First-principles data

According to r2SCAN, the 151Eu Mössbauer spectrum of KEuW2O8 (space group C2/c) has a δ(Eu) relative to EuF₃ of 1.9 mm/s. According to r2SCAN+rVV10, the 151Eu Mössbauer effect in KEuCu₂Te₄ (space group P4mm) has a δ(Eu) relative to EuF₃ of -11.1 mm/s, a Eu quadrupole coupling constant of 0.80 mm/s, an electric field gradient Vzz at Eu of 0.64 ×10²¹ V/m² and a quadrupole asymmetry parameter for europium of 0.00. At the r2SCAN level, the 151Eu Mössbauer effect in PbEuF₇ (space group P2₁) shows a δ(Eu) relative to EuF₃ of 1.9 mm/s. At the r2SCAN level, the 151Eu Mössbauer effect in EuAgMo₂O₈ (space group I4̄) shows a δ(Eu) relative to EuF₃ of -0.5 mm/s. At the r2SCAN level, the 151Eu Mössbauer effect in NaEuP₂S₆ (space group P1̄) shows a δ(Eu) relative to EuF₃ of -4.8 mm/s.